Computed values

Crystal	Space group	Method	Result
Si₂GeSn	Pmm2, #25	r2SCAN	unit cell volume 96.13 Å³; number of formula units Z 1; volume per atom 24.03 Å³
Co₃Ni₄Pd	C2/m, #12	r2SCAN	unit cell volume 179.8 Å³; number of formula units Z 2
CdZnSe₂	Pmc2₁, #26	Stillinger-Weber (force field)	unit cell volume 200.9 Å³; number of atoms in the cell 8
Zn(OH)2	P212121	HSE06+D3	unit cell volume 205.8 Å³; number of formula units Z 4
Sc2TaW5Re	I4mm	r2SCAN	unit cell volume (18 atoms) 316.3 Å³
HfSiC₂	Cm, #8	PET-MAD-S 1.6 (machine-learned potential)	unit cell volume 419.2 Å³; number of atoms in the cell 32
Ag₂HgO₄	I4₁/a, #88	r2SCAN	unit cell volume (Z = 4) 360.6 Å³
In₂AlP₃	Cc, #9	PBEsol	unit cell volume (Z = 4) 564.4 Å³
RhPd₃	Pmmm, #47	PET-OMat-S (machine-learned potential)	unit cell volume 59.91 Å³; number of atoms in the cell 4
HgZnS₂	R3m, #160	Stillinger-Weber (force field)	unit cell volume (hexagonal axes, 12 atoms) 267.8 Å³
V₂OBr₂	Fddd, #70	r2SCAN+U	unit cell volume 752.4 Å³; number of atoms in the cell 40
Pb6Zr15N10	P-3m1	r2SCAN	unit cell volume 510.6 Å³; number of atoms in the cell 31; volume per atom 16.47 Å³
Cs₂SrSn₄	Cmcm, #63	PBE	unit cell volume 1410 Å³; number of atoms in the cell 28
MoSSe	P-6m2, #187	PBE+D3(BJ)	unit cell volume 110.7 Å³; number of atoms in the cell 6
LaPtAlSi2	I4mm	rVV10	unit cell volume (Z = 2) 196.7 Å³; volume per atom 19.67 Å³
Li2ZnGe2O6	P2	RPBE	unit cell volume 168.1 Å³; number of formula units Z 1
Y₃Zn₂Ga	C2/m, #12	PBEsol	unit cell volume 262.8 Å³; number of atoms in the cell 12
Eu₂Zn₄Si₃Ge	Amm2, #38	r2SCAN	unit cell volume (20 atoms) 369.7 Å³
Ge₁₁Si₅O₃₂	P-4, #81	r2SCAN	unit cell volume 744.5 Å³; number of formula units Z 1
Li7Lu2Ir3	P4/mmm	PBEsol	unit cell volume (Z = 1) 210.2 Å³
hcp Ho	P63/mmc	LAK	unit cell volume (2 atoms) 66.72 Å³
Ba₃FeSn₂O₉	P-3m1, #164	r2SCAN	unit cell volume 202.5 Å³; number of formula units Z 1; volume per atom 13.50 Å³
NaTi₃Ru₂IrAlBi	I-4m2, #119	r2SCAN	unit cell volume 649.1 Å³; number of atoms in the cell 36
defect chalcopyrite CdGa₂Te₄	-	r2SCAN	unit cell volume 459.3 Å³; number of atoms in the cell 14; volume per atom 32.81 Å³
Sc₂MnRh₃	P-3m1, #164	PET-OMat-S (machine-learned potential)	unit cell volume 95.47 Å³; number of atoms in the cell 6; volume per atom 15.91 Å³
In2SeS	P-6m2	PBE+D3(BJ)	unit cell volume 223.3 Å³; number of formula units Z 2
L12 VRh₃	-	r2SCAN+rVV10	unit cell volume (Z = 1) 53.28 Å³
NaTl-type LiCd	-	LDA	unit cell volume (16 atoms) 269.9 Å³; volume per atom 16.87 Å³
WMo₂S₂Se₄	Cm, #8	PET-OMAD-S+D3(BJ) (machine-learned potential)	unit cell volume 322.1 Å³; number of formula units Z 2
Si2GeC	P-4m2	PBE	unit cell volume 61.37 Å³; number of atoms in the cell 4
K₃HgZn₂F₉	P-3m1, #164	r2SCAN	unit cell volume 221.8 Å³; number of atoms in the cell 15
Fe₆GeO₈	Cc, #9	PBE+U	unit cell volume 1017 Å³; number of formula units Z 4; volume per atom 16.95 Å³